Computed values

formula, symmetry, theory, remark, intrinsic carrier conc. (T = 600 K) [cm⁻³], intrinsic carrier conc. (T = 900 K) [cm⁻³]
AgCuGa2O4, P-6m2, r2SCAN + SOC, "The undoped crystal's own electrons and holes change the coefficient by 10 μV/K or more up to 10¹⁹ per cm³ at 600 K and up to 10²⁰ at 900 K, and the second set's often at heavier doping and lower temperature too. Those values, of which some even have their sign reversed, hang on the gap, and on giving electrons and holes the same relaxation time. r2SCAN usually makes a gap too narrow. HSE06 gives these bands a gap of 1.64 eV", 6.4e+17, 7.2e+18
Cd₂SeTe, "I4̄2d, tetragonal", r2SCAN + SOC, "The undoped crystal's own electrons and holes change the coefficient by 10 μV/K or more up to 10¹⁸ per cm³ at 900 K, and the second set's often at heavier doping and lower temperature too. Those values hang on the gap, and on giving electrons and holes the same relaxation time. r2SCAN usually makes a gap too narrow. HSE06 gives these bands a gap of 1.27 eV", 1.9e+15, 7.2e+16
Mo₂Te₆W, "P3m1, trigonal", HSE06 + SOC, -, 1.7e+16, 5.7e+17